[r²SCAN] CrLi2O3 (space group C2/m): highest magnetic moment on any atom = 1.66 μ_B, magnetisation μ_0M = 0.00 T, energetic preference for ferromagnetism over the lowest-lying alternative ordering = -3 meV per magnetic atom
[r2SCANh] YFO (space group R3c): highest magnetic moment on any atom = 3.90 μ_B, magnetisation μ_0M = 0.00 T, energetic preference for ferromagnetism over the lowest-lying alternative ordering = -216 meV per magnetic atom [expt.: YFeO3 (Pnma): saturation magnetisation = 0.01049 T (weak ferromagnetism of canted antiferromagnet)]
[r2SCAN+rVV10] Al2CoSe4 (space group P-3m1): highest magnetic moment on any atom = 2.42 μ_B
[r²SCAN] NbTi2C2 (space group R-3m): highest magnetic moment on any atom = 0.16 μ_B, magnetisation μ_0M = 0.13 T, magnitude of the spin polarization at the Fermi level = 1 %, energetic preference for ferromagnetism over the lowest-lying alternative ordering = 11 meV per magnetic atom
[r2SCAN+U] Cr3CsO8 (space group P-3) (remark: the magnetic order is undecided): highest magnetic moment on any atom = 2.32 μ_B, magnetisation μ_0M = 0.18 T, energetic preference for ferromagnetism over the lowest-lying alternative ordering = 0.0 meV per magnetic atom
[r²SCAN] Cr3FeAs4 (space group P2/m): highest magnetic moment on any atom = 3.04 μ_B, magnetisation μ_0M = 0.57 T, magnitude of the spin polarization at the Fermi level = 28 %, energetic preference for ferromagnetism over the lowest-lying alternative ordering = -16 meV per magnetic atom
[r²SCAN] Zn3CuNi8Co4 (space group Pm-3m): highest magnetic moment on any atom = 2.07 μ_B, magnetisation μ_0M = 0.70 T, magnitude of the spin polarization at the Fermi level = 52 %, energetic preference for ferromagnetism over the lowest-lying alternative ordering = 6 meV per magnetic atom
[r²SCAN] RhGaMn2Zn2O8 (space group P4_32_12): highest magnetic moment on any atom = 3.27 μ_B, magnetisation μ_0M = 0.00 T, energetic preference for ferromagnetism over the lowest-lying alternative ordering = -8 meV per magnetic atom
[r²SCAN] USc3N4 (space group I4/mmm): highest magnetic moment on any atom = 0.94 μ_B, magnetisation μ_0M = 0.00 T, magnitude of the spin polarization at the Fermi level = 0.00 %, energetic preference for ferromagnetism over the lowest-lying alternative ordering = -26 meV per magnetic atom
[r2SCAN+rVV10] AgRu2P3 (space group Pm) (remark: the magnetic order is undecided): highest magnetic moment on any atom = 0.25 μ_B, magnetisation μ_0M = 0.00 T, magnitude of the spin polarization at the Fermi level = 1 %, energetic preference for ferromagnetism over the lowest-lying alternative ordering = 3 meV per magnetic atom
[r2SCAN+U] cobaltous arsenate (space group P2_1/c): highest magnetic moment on any atom = 2.61 μ_B, magnetisation μ_0M = 0.00 T, energetic preference for ferromagnetism over the lowest-lying alternative ordering = -7 meV per magnetic atom
[r2SCANh] Ag3PbZn2O6 (space group C2/m): highest magnetic moment on any atom = 0.15 μ_B, magnetisation μ_0M = 0.07 T